Computed values

Bi1 Hg1 Pt2 (P-6m2) by r2SCAN+rVV10 -> unit-cell volume 84.88 Å³, number of formula units Z 1